According to r2SCAN, orthorhombic HfIrSi (Pnma) has an elastic stiffness constant C11 of 366 GPa, an elastic stiffness constant C12 of 153 GPa, an elastic stiffness constant C13 of 145 GPa, an elastic stiffness constant C22 of 351 GPa, an elastic stiffness constant C23 of 168 GPa and an elastic stiffness constant C33 of 402 GPa.
At the r2SCAN level, monoclinic ordered Cd0.5Zn0.5O (P21) shows an elastic stiffness constant C44 of 40.1 GPa, an elastic stiffness constant C55 of 5.9 GPa, an elastic stiffness constant C66 of 28.7 GPa, an elastic stiffness constant C15 of -30.3 GPa, an elastic stiffness constant C25 of -15.5 GPa and an elastic stiffness constant C35 of -15.1 GPa.
According to r2SCAN, monoclinic HoWO4Cl (C2/m) has an elastic stiffness constant C46 of 6.7 GPa.
According to r2SCAN, tetragonal PtSn4 (P4/nbm) has an elastic stiffness constant C11 of 119 GPa, an elastic stiffness constant C12 of 45.0 GPa, an elastic stiffness constant C13 of 57.0 GPa, an elastic stiffness constant C33 of 77.9 GPa, an elastic stiffness constant C44 of 17.6 GPa and an elastic stiffness constant C66 of 33.4 GPa.